According to r2SCAN+rVV10 with HSE06 band edges, antisite Hg on the Mg sublattice (HgMg) in MgHg2S3 in Cmc21, orthorhombic (in the growth regime where the defect forms most readily) has a formation energy in the +3 charge state with the Fermi level at the valence band maximum of 0.52 eV, a formation energy in the +2 charge state with the Fermi level at the valence band maximum of 0.52 eV and a formation energy in the 0 charge state with the Fermi level at the valence band maximum of 0.06 eV.